DFT results

| crystal | symmetry | system | method | remark | result |
|---|---|---|---|---|---|
| Nb₂GaC MAX phase | #194 | (10-10) slab | RPBE | - | DFT (RPBE) adsorption energy for H* -0.32 eV; DFT (RPBE) adsorption energy for N* -0.96 eV; RPBE adsorption energy difference E_ads(H) − E_ads(N) 0.634 eV |
| tetragonal YNi₄Zn₈ | #139 | (1 0 0) slab | RPBE | - | DFT (RPBE) adsorption energy for H* -0.27 eV; CO adsorption energy (RPBE) -1.166 eV; H adsorption energy minus CO adsorption energy (RPBE) 0.90 eV |
| orthorhombic NbPt₂ | #71 | (1 0 1) slab | RPBE | - | DFT (RPBE) adsorption energy for H* -0.27 eV |
| Zn3BeTe4 | P-43m | (100) surface | RPBE | relaxed again to a volume 8% larger than its try's | DFT (RPBE) adsorption energy for H* 1.16 eV |